DFT results

crystal; space group; method; result
Pt4SiGe; I4_1/amd, tetragonal; PET-OMat-S (machine-learned potential); "volume of the unit cell 393.8 Å³; number of formula units Z 4; volume per atom 16.41 Å³"
Ti2PdNiZn2In2; P-4m2, tetragonal; LDA; volume of the unit cell (Z = 1) 118.6 Å³